Calculated properties

PBE+D3(BJ) predicts that zinc-blende gallium antimonide (F-43m, no. 216) has an average volume per atom of 29 Å^3/atom.
r2SCAN+U gives LaVO3 (I4/mcm) a mass density of 6.54 g/cm^3 and an energy relative to competing phases of 7 meV/atom.
r2SCAN+U predicts that Cs3MnO2(SeO3) (P-1) has a computed minimum vertical gap between the valence and conduction bands of 1.95 eV.
VASP (PBEsol with hybrid band edges) predicts that GaSb-based alloy (AlSb fraction: 35%, dopant: Ge, doping level: 10^19.38/cm³, growth temp.: 700 °C, anion share: 0) has a log10 of the hole concentration in cm⁻³ of 19.37, a log10 of the solubility limit in cm⁻³ of 20.29 and a supersaturation Δμ of -0.314 eV.